Formula, Symmetry, Functional, Result
tetragonal Sr2NiIr3Ga4, P-4m2, r²SCAN, electric field gradient (EFG) Vzz at strontium nuclei -1.89 ×10²¹ V/m²; Sr quadrupolar asymmetry parameter ηQ 0.84; magnitude of the Sr quadrupole coupling constant 14.0 MHz; frequency of the uppermost Sr NQR line 2.19 MHz; Ni quadrupolar asymmetry parameter ηQ 0.00
K2TlCeBr6, P21/c, r²SCAN+U, electric field gradient (EFG) Vzz at potassium nuclei 0.97 ×10²¹ V/m²; K quadrupolar asymmetry parameter ηQ 0.77; magnitude of the K quadrupole coupling constant 1.41 MHz; frequency of the uppermost K NQR line 0.770 MHz; electric field gradient (EFG) Vzz at thallium nuclei -3.36 ×10²¹ V/m²; Tl quadrupolar asymmetry parameter ηQ 0.52
tetragonal TaFePt6, P4/mmm, r²SCAN, electric field gradient (EFG) Vzz at tantalum nuclei -2.37 ×10²¹ V/m²; Ta quadrupolar asymmetry parameter ηQ 0.00; magnitude of the Ta quadrupole coupling constant 181 MHz; frequency of the uppermost Ta NQR line 38.9 MHz; electric field gradient (EFG) Vzz at iron nuclei -2.37 ×10²¹ V/m²; Fe quadrupolar asymmetry parameter ηQ 0.00
orthorhombic TaPtSe5, Cmcm, r²SCAN+rVV10, electric field gradient (EFG) Vzz at tantalum nuclei -6.51 ×10²¹ V/m²; Ta quadrupolar asymmetry parameter ηQ 0.76; magnitude of the Ta quadrupole coupling constant 499 MHz; frequency of the uppermost Ta NQR line 100 MHz
tetragonal LuRh4B4, I41/acd, r²SCAN, electric field gradient (EFG) Vzz at boron nuclei -0.54 ×10²¹ V/m²; B quadrupolar asymmetry parameter ηQ 0.40; magnitude of the B quadrupole coupling constant 0.533 MHz; frequency of the uppermost B NQR line 0.274 MHz
monoclinic NaMo2O2(PO4)(P2O7), P21/c, r²SCAN+U, electric field gradient (EFG) Vzz at sodium nuclei 0.99 ×10²¹ V/m²; Na quadrupolar asymmetry parameter ηQ 0.30; magnitude of the Na quadrupole coupling constant 2.50 MHz; frequency of the uppermost Na NQR line 1.27 MHz
tetragonal SrNbIr2Al, I-4m2, r²SCAN, electric field gradient (EFG) Vzz at strontium nuclei 5.32 ×10²¹ V/m²; Sr quadrupolar asymmetry parameter ηQ 0.00; magnitude of the Sr quadrupole coupling constant 39.2 MHz; frequency of the uppermost Sr NQR line 6.54 MHz; electric field gradient (EFG) Vzz at niobium nuclei 4.30 ×10²¹ V/m²; Nb quadrupolar asymmetry parameter ηQ 0.00
CaLaMg2, P4/mmm, r²SCAN, electric field gradient (EFG) Vzz at calcium nuclei 1.15 ×10²¹ V/m²; Ca quadrupolar asymmetry parameter ηQ 0.00; magnitude of the Ca quadrupole coupling constant 1.14 MHz; frequency of the uppermost Ca NQR line 0.244 MHz; electric field gradient (EFG) Vzz at lanthanum nuclei -0.95 ×10²¹ V/m²; La quadrupolar asymmetry parameter ηQ 0.00
orthorhombic Sc4NS2, Cmmm, r²SCAN, electric field gradient (EFG) Vzz at nitrogen nuclei -1.18 ×10²¹ V/m²; N quadrupolar asymmetry parameter ηQ 0.52; magnitude of the N quadrupole coupling constant 0.583 MHz; frequency of the uppermost N NQR line 0.513 MHz; electric field gradient (EFG) Vzz at sulfur nuclei 0.42 ×10²¹ V/m²; S quadrupolar asymmetry parameter ηQ 0.06
OsBr6Cl, C2/c, r²SCAN+rVV10, electric field gradient (EFG) Vzz at chlorine nuclei 52.7 ×10²¹ V/m²; Cl quadrupolar asymmetry parameter ηQ 0.05; magnitude of the Cl quadrupole coupling constant 104 MHz; frequency of the uppermost Cl NQR line 52.1 MHz
hexagonal Ca2LaZn6, P6/mmm, r²SCAN, electric field gradient (EFG) Vzz at calcium nuclei -0.46 ×10²¹ V/m²; Ca quadrupolar asymmetry parameter ηQ 0.00; magnitude of the Ca quadrupole coupling constant 0.453 MHz; frequency of the uppermost Ca NQR line 0.097 MHz; electric field gradient (EFG) Vzz at lanthanum nuclei -7.27 ×10²¹ V/m²; La quadrupolar asymmetry parameter ηQ 0.00
monoclinic Ga2V3O8, C2/c, r²SCAN+U, electric field gradient (EFG) Vzz at gallium nuclei -3.53 ×10²¹ V/m²; Ga quadrupolar asymmetry parameter ηQ 0.26; magnitude of the Ga quadrupole coupling constant 14.6 MHz; frequency of the uppermost Ga NQR line 7.38 MHz
hexagonal Sc2MnIr3, P63/mmc, r²SCAN, electric field gradient (EFG) Vzz at scandium nuclei 0.26 ×10²¹ V/m²; Sc quadrupolar asymmetry parameter ηQ 0.02; magnitude of the Sc quadrupole coupling constant 1.36 MHz; frequency of the uppermost Sc NQR line 0.291 MHz; electric field gradient (EFG) Vzz at manganese nuclei -5.13 ×10²¹ V/m²; Mn quadrupolar asymmetry parameter ηQ 0.03
orthorhombic ZrRh3In2, Cmmm, r²SCAN, electric field gradient (EFG) Vzz at zirconium nuclei 1.43 ×10²¹ V/m²; Zr quadrupolar asymmetry parameter ηQ 0.47; magnitude of the Zr quadrupole coupling constant 6.07 MHz; frequency of the uppermost Zr NQR line 1.75 MHz
tetragonal Hf2Ir2Sn, P4/mbm, r²SCAN, electric field gradient (EFG) Vzz at hafnium nuclei 27.0 ×10²¹ V/m²; Hf quadrupolar asymmetry parameter ηQ 0.40; magnitude of the Hf quadrupole coupling constant 2204 MHz; frequency of the uppermost Hf NQR line 464 MHz; electric field gradient (EFG) Vzz at tin nuclei 4.85 ×10²¹ V/m²; Sn quadrupolar asymmetry parameter ηQ 0.00
monoclinic CsTlAgCl3, P21/m, r²SCAN+rVV10, electric field gradient (EFG) Vzz at cesium nuclei -2.68 ×10²¹ V/m²; Cs quadrupolar asymmetry parameter ηQ 0.18; magnitude of the Cs quadrupole coupling constant 0.222 MHz; frequency of the uppermost Cs NQR line 0.048 MHz; electric field gradient (EFG) Vzz at thallium nuclei -4.77 ×10²¹ V/m²; Tl quadrupolar asymmetry parameter ηQ 0.12
hexagonal Rb6CaO4, P63mc, r²SCAN, electric field gradient (EFG) Vzz at calcium nuclei -0.134 ×10²¹ V/m²; Ca quadrupolar asymmetry parameter ηQ 0.00; magnitude of the Ca quadrupole coupling constant 0.132 MHz; frequency of the uppermost Ca NQR line 0.028 MHz
Sr2Rh4BiAs3, P-4m2, r²SCAN, electric field gradient (EFG) Vzz at strontium nuclei 2.15 ×10²¹ V/m²; Sr quadrupolar asymmetry parameter ηQ 0.27; magnitude of the Sr quadrupole coupling constant 15.9 MHz; frequency of the uppermost Sr NQR line 2.63 MHz; electric field gradient (EFG) Vzz at bismuth nuclei -54.7 ×10²¹ V/m²; Bi quadrupolar asymmetry parameter ηQ 0.00
Tb2O2Te, I4/mmm, r²SCAN, electric field gradient (EFG) Vzz at oxygen nuclei 0.79 ×10²¹ V/m²; O quadrupolar asymmetry parameter ηQ 0.00; magnitude of the O quadrupole coupling constant 0.487 MHz; frequency of the uppermost O NQR line 0.146 MHz
monoclinic ScMo5, C2/m, r²SCAN, electric field gradient (EFG) Vzz at scandium nuclei -0.78 ×10²¹ V/m²; Sc quadrupolar asymmetry parameter ηQ 0.54; magnitude of the Sc quadrupole coupling constant 4.16 MHz; frequency of the uppermost Sc NQR line 0.865 MHz
triclinic C28H24CoN18, P-1, r²SCAN+rVV10, electric field gradient (EFG) Vzz at cobalt nuclei 11.5 ×10²¹ V/m²; Co quadrupolar asymmetry parameter ηQ 0.54; magnitude of the Co quadrupole coupling constant 117 MHz; frequency of the uppermost Co NQR line 24.4 MHz
orthorhombic ordered ZnI0.5Cl1.5, Pmm2, r²SCAN+rVV10, electric field gradient (EFG) Vzz at iodine nuclei -45.4 ×10²¹ V/m²; I quadrupolar asymmetry parameter ηQ 0.14; magnitude of the I quadrupole coupling constant 755 MHz; frequency of the uppermost I NQR line 226 MHz
orthorhombic Hf2Ir2Al, Immm, r²SCAN, electric field gradient (EFG) Vzz at aluminum nuclei 5.40 ×10²¹ V/m²; Al quadrupolar asymmetry parameter ηQ 0.67
monoclinic TaNbMo3, C2/m, r²SCAN, electric field gradient (EFG) Vzz at tantalum nuclei -3.04 ×10²¹ V/m²; Ta quadrupolar asymmetry parameter ηQ 0.56; magnitude of the Ta quadrupole coupling constant 233 MHz; frequency of the uppermost Ta NQR line 48.4 MHz; electric field gradient (EFG) Vzz at niobium nuclei -1.20 ×10²¹ V/m²; Nb quadrupolar asymmetry parameter ηQ 0.79